r2SCAN + spin-orbit coupling run on LaMgInSe3 (Cmcm) finished: magnitude of the valence-band spin splitting = 0.00 meV, spin-splitting coefficient αVB = 0.00 eV Å, conduction-band spin splitting Δc = 0.00 meV, conduction-band spin-splitting coefficient α = 0.00 eV Å
r2SCAN + spin-orbit coupling run on Sr2HgF6 (Immm) finished: magnitude of the valence-band spin splitting = 0.00 meV, spin-splitting coefficient αVB = 0.00 eV Å, conduction-band spin splitting Δc = 0.00 meV, conduction-band spin-splitting coefficient α = 0.00 eV Å
r2SCAN + spin-orbit coupling run on MoTeSe (P-6m2) finished: magnitude of the valence-band spin splitting = 210 meV, conduction-band spin splitting Δc = 17 meV
r2SCAN + spin-orbit coupling run on KNa4SnSb3 (P2_1/c) finished: magnitude of the valence-band spin splitting = 0.00 meV, spin-splitting coefficient αVB = 0.00 eV Å, conduction-band spin splitting Δc = 0.00 meV, conduction-band spin-splitting coefficient α = 0.00 eV Å
r2SCAN + spin-orbit coupling run on C6H9KO8 (P2_1) finished: magnitude of the valence-band spin splitting = 1 meV, conduction-band spin splitting Δc = 0.00 meV
r2SCAN + spin-orbit coupling run on Rh3TeBr7 (P3m1) finished: magnitude of the valence-band spin splitting = 32 meV, conduction-band spin splitting Δc = 0.00 meV
r2SCAN + spin-orbit coupling run on AgScF4 (Cmmm) finished: magnitude of the valence-band spin splitting = 0.00 meV, spin-splitting coefficient αVB = 0.00 eV Å, conduction-band spin splitting Δc = 0.00 meV, conduction-band spin-splitting coefficient α = 0.00 eV Å
r2SCAN + spin-orbit coupling run on Rb5PSe4F2 (Amm2) finished: magnitude of the valence-band spin splitting = 0.00 meV, conduction-band spin splitting Δc = 0.00 meV
r2SCAN + spin-orbit coupling run on Rb2TiBr5Cl (I4mm) finished: magnitude of the valence-band spin splitting = 0.00 meV, conduction-band spin splitting Δc = 0.00 meV
r2SCAN + spin-orbit coupling run on SrBi2F8 (C2/m) finished: magnitude of the valence-band spin splitting = 0.00 meV, spin-splitting coefficient αVB = 0.00 eV Å, conduction-band spin splitting Δc = 0.00 meV, conduction-band spin-splitting coefficient α = 0.00 eV Å
r2SCAN + spin-orbit coupling run on Zn3P2S8 (P-4n2) finished: magnitude of the valence-band spin splitting = 0.00 meV, conduction-band spin splitting Δc = 0.00 meV
r2SCAN + spin-orbit coupling run on C10H22Cl6Ga2Se2 (P-1) finished: magnitude of the valence-band spin splitting = 0.00 meV, spin-splitting coefficient αVB = 0.00 eV Å, conduction-band spin splitting Δc = 0.00 meV, conduction-band spin-splitting coefficient α = 0.00 eV Å
r2SCAN + spin-orbit coupling run on corundum-type In2O3 finished: magnitude of the valence-band spin splitting = 0.00 meV, spin-splitting coefficient αVB = 0.00 eV Å, conduction-band spin splitting Δc = 0.00 meV, conduction-band spin-splitting coefficient α = 0.00 eV Å
r2SCAN + spin-orbit coupling run on CsPbVO4 (P2_1/m) finished: magnitude of the valence-band spin splitting = 0.00 meV, spin-splitting coefficient αVB = 0.00 eV Å, conduction-band spin splitting Δc = 0.00 meV, conduction-band spin-splitting coefficient α = 0.00 eV Å
r2SCAN + spin-orbit coupling run on CaCd3F8 (Pm-3m) finished: magnitude of the valence-band spin splitting = 0.00 meV, spin-splitting coefficient αVB = 0.00 eV Å, conduction-band spin splitting Δc = 0.00 meV, conduction-band spin-splitting coefficient α = 0.00 eV Å
r2SCAN + spin-orbit coupling run on CsScPo2 (P6_3/mmc) finished: magnitude of the valence-band spin splitting = 0.00 meV, spin-splitting coefficient αVB = 0.00 eV Å, conduction-band spin splitting Δc = 0.00 meV, conduction-band spin-splitting coefficient α = 0.00 eV Å